DFT results

Within r²SCAN, the (10-1) surface plane of In2ZrSe3 (P2_1/m) is found to have a VBM depth below vacuum of 4.81 eV.
SrCaNi2As2 (P-3m1) was studied in r²SCAN, where its density of states at the Fermi energy equals 0.67 per eV per atom.
Sc5MgCu4 (P4/mmm) was studied in r²SCAN (remark: metallic, and in good metals electrons carry most of the heat), where its ratio of bulk modulus to shear modulus equals 1.86, its longitudinal wave speed cL equals 5.42 km/s, its vt equals 3.03 km/s, its average acoustic velocity equals 3.37 km/s, its Debye characteristic temperature equals 381 K and its minimum lattice contribution to the thermal conductivity equals 0.92 W/mK.
Within r²SCAN, ZrMnPt2 (I-4m2) (parallel spins) is found to have a near-Fermi-level density of states (DOS, window half-width ≈ 0.4 eV) of 0.359 states/eV per atom, a spin polarisation of the electronic states near the Fermi level of -25.57 % and a maximum local spin moment of 3.970 Bohr magnetons.
NaSrNbVO6 (I4_122) (double counting: following, bands: pbesol, kelvin: 600) was studied in PBEsol+DMFT at 600 K, where its proportion of states on the magnetic ions at the poorer edge of the DMFT band gap, defined as 0 if the gap is absent or set by a broad band equals 0.00 %.
Si0.74Ca0.26O0.96N0.52 glass was studied in r²SCAN+rVV10 (remark: a learned potential made the glass), where its density equals 2.752 g cm⁻³, its Young's modulus E equals 104.669 GPa, its mean cationic coordination number ⟨CN⟩ equals 4.523, its average distance between bonded atoms equals 1.938 Å and its formation energy equals -2.382 eV atom⁻¹.
Pd4GaBi (Pmna) was studied in r²SCAN, where its Pd 4d projected DOS at the Fermi level (states/eV per Pd atom) equals 0.27, its Ga 4s projected DOS at the Fermi level (states/eV per Ga atom) equals 0.11, its Ga 4p projected DOS at the Fermi level (states/eV per Ga atom) equals 0.26, its Bi 6s projected DOS at the Fermi level (states/eV per Bi atom) equals 0.083 and its Bi 6p projected DOS at the Fermi level (states/eV per Bi atom) equals 0.49.
TiPtSi (Pnma) was studied in r²SCAN, where its u_rms(Si) along a at 298 K equals 0.066 Å, its RMS atomic displacement (Si, b axis, 298 K) equals 0.063 Å and its root mean square atomic displacement (Si, ∥ c, 298 K) equals 0.063 Å.
Within r²SCAN, Sc4Si3 (I-43d) is found to have a n(Sc 3d) per atom summed over filled states of 1.8, a scandium 3d band centre (filled states only, Fermi level at zero) of -2.03 eV, a n(Si 3p) per atom summed over filled states of 3.4 and a silicon 3p band centre (filled states only, Fermi level at zero) of -2.30 eV.
BaPdSeO6 (P312) was studied in HSE06, where its calculated band gap equals 3.24 eV.
Rb3Nd2SmTe6 (C2/m) was studied in r²SCAN+rVV10, where its density-of-states mass of conduction electrons equals 1.3 m0, its effective density of states in the conduction band at room temperature equals 3.8e+19 cm^-3, its energy difference between the first and second conduction bands equals 0.21 eV, its effective hole mass equals 0.54 m0, its mh* (DOS) equals 1.1 m0 and its valence band effective density of states Nv at room temperature equals 2.8e+19 cm^-3.
Within r²SCAN+rVV10, HgAsP (P3m1) is found to have a Hg-projected ⟨ωph⟩ of 27 cm⁻¹, an As-projected ⟨ωph⟩ of 160 cm⁻¹ and a P-projected ⟨ωph⟩ of 282 cm⁻¹.
Mo2Te3Se (P3m1) was studied in r²SCAN+rVV10 shifted to the HSE06 gap, where its calculated absorption onset relative to the band gap equals 0.52 eV, its direct absorption onset at α = 10 μm⁻¹ equals 1.64 eV, its direct optical absorption coefficient α at λ = 589 nm equals 25 per μm and its ideal PCE at 0.5 μm absorber thickness (direct transitions only) equals 20.6 %.
SrPdAgGe2 (I-4m2) was studied in r²SCAN, where its ε2^inter(0.5 eV) equals 37, its ε2^inter(0.75 eV) equals 21, its ε2^inter(1 eV) equals 12, its ε2^inter(1.25 eV) equals 11, its ε2^inter(1.5 eV) equals 10 and its ε2^inter(2 eV) equals 8.8.
Sn2VI6 (C2/m) was studied in r²SCAN+U+rVV10, where its in-plane mh* equals 1.2 m0, its mh* (DOS) equals 0.63 m0, its valence band effective density of states Nv at room temperature equals 1.3e+19 cm^-3, its spacing between the uppermost valence band and the next one of like spin equals 0.48 eV and its absolute energy difference between the majority- and minority-spin VBMs equals 0.23 eV.
Within r²SCAN+SOC, holes in CdS (R3m) is found to have a (S²σ/τ)_max at room temperature of 9.4 ×10¹⁰ W/(m K² s) and a (S²σ/τ)_max at T = 900 K of 47 ×10¹⁰ W/(m K² s).
Within DD-RSH-CAM with spin-orbit coupling, 1:2 ordered perovskite Ba3MgTa2O9 (at the r²SCAN equilibrium geometry) is found to have a calculated band gap of 6.04 eV.
Within r²SCAN, Y3Cu2Ag3 (P-62m) (remark: metallic, and in good metals electrons carry most of the heat) is found to have a ratio of bulk modulus to shear modulus of 2.93, a longitudinal wave speed cL of 3.94 km/s, a vt of 1.91 km/s, an average acoustic velocity of 2.14 km/s, a Debye characteristic temperature of 231 K and a minimum lattice contribution to the thermal conductivity of 0.57 W/mK.
Sr2Ni2Si (R-3m) was studied in r²SCAN+rVV10, where its hull distance equals 27 meV per atom, its E_coh equals 4.08 eV atom⁻¹ and its density equals 4.24 g cm⁻³.
Within MS2, Ir4CoAl5 (P4/mmm) (remark: doubtful: it includes the strain energy of another functional's geometry) is found to have a formation energy from the elements of -0.91 eV atom⁻¹.
Within r²SCAN+rVV10, Cs2PaPu2Se6 (C2/m) is found to have a density-of-states mass of conduction electrons of 11 m0, an effective density of states in the conduction band at room temperature of 9.1e+20 cm^-3, a ΔE to next CB (same spin) of 0.00 eV, a mh* (DOS) of 14 m0, a valence band effective density of states Nv at room temperature of 1.3e+21 cm^-3 and a spacing between the uppermost valence band and the next one of like spin of 0.66 eV.
monolayer PtTe2 on TaN(100) was studied in r²SCAN+rVV10 (remark: the sheet didn't stay whole), where its out-of-plane spacing between the 2D layer and the electrode equals 2.81 Å, its contact work function equals 3.147 eV and its vacuum level shift on adding the 2D layer equals 1.372 eV.
Ba3Pd4Ge4 (Immm) was studied in r²SCAN, where its formation energy from the elements equals -0.72 eV atom⁻¹.
Y4Rh3 (R-3m) was studied in r²SCAN, where its stiffness coefficient c11 equals 135 GPa, its stiffness coefficient c12 equals 65.8 GPa, its stiffness coefficient c13 equals 76.1 GPa, its stiffness coefficient c33 equals 112 GPa, its stiffness coefficient c44 equals 51.7 GPa and its stiffness coefficient c14 equals 20.9 GPa.